Simulation summary

- GaAl3P3As [Pm, #6]: PBEsol bulk modulus B0 82 GPa
- BaYLiTe3 [P21/m]: HSE06 calculated lowest direct band-gap energy E_dir 1.597 eV